r2SCAN gives BiCaNa (space group F-43m, #216) a B0 of 27 GPa.

r²SCAN+U gives CoAcCsO4 (space group P21/m, #11) a calculated minimum direct band gap of 1.90 eV and a calculated energy gap including spin-orbit interaction of 1.87 eV.

r²SCAN+rVV10 predicts that ScHfBi (space group I4/mmm) (no spin) has a modulus of elasticity in shear of 38.5 GPa and a Young's modulus of elasticity of 101 GPa.

PBEsol predicts that Zn2Hg3S2Te3 (space group Imm2, #44) has a mean atomic volume of 27.8 Å3/atom.

r2SCAN gives Ba2LaO3 (space group Immm) (remark: may be too low, without LO-TO splitting) a phonon cut-off frequency ν_max of 344 cm-1.

r²SCAN+rVV10 predicts that a (0001)-oriented PtBaSb surface (space group P-6m2, #187) (terminated by a half layer of Ba, with PtSb beneath) has an electron work function of 1.52 eV.

r²SCAN+U gives MnZnRb2F6 (space group Fm-3m, #225) a dNN(Zn–F) of 2.05 Å, a dNN(Mn–F) of 2.13 Å and a dNN(Rb–F) of 2.95 Å.

r²SCAN+U gives gamma-MnO2H a ratio of bulk modulus to shear modulus of 1.54, a longitudinal wave velocity of 6.88 km/s, a transverse acoustic velocity of 4.06 km/s, a Debye-averaged speed of sound of 4.50 km/s, a θD of 655 K and a minimum phonon thermal conductivity of 2.0 W/m·K.

r²SCAN+SOC predicts that a (11-20)-oriented BiZnFr surface (space group P-6m2, #187) (11.7 Å slab) (remark: doubtful: it includes the strain energy of another functional's geometry) has a surface energy of 0.27 J m-2.

HSE06 predicts that a (11-20)-oriented GaNiLa surface (space group P63/mmc, #194) (6.4 Å slab) has a DOS near EF (about ±0.2 eV) of 0.838 states/eV per atom.

r2SCAN gives CaOBr2 (space group Cm, #8) an effective electron mass at 20° to the [101] direction of 0.29 m₀, an effective mass of electrons along the crystallographic b axis of 1.6 m₀ and an effective electron mass at 21° to the [10−1] direction of 6.2 m₀.

MACE-MPA-0 (machine-learned potential) predicts that B1 InP has an aggregate compressional wave velocity VP of 4.763 km/s, a transverse wave speed cT in a polycrystalline solid of 2.526 km/s and a θD from elastic constants of 304.2 K. Experimentally, InP (F-43m) has a longitudinal speed of sound of 5.16 km/s. Experimentally, InP (zincblende, F-43m) has a transverse speed of sound of 3.1 km/s (300 K) and a Debye temperature of 321 K (300 K).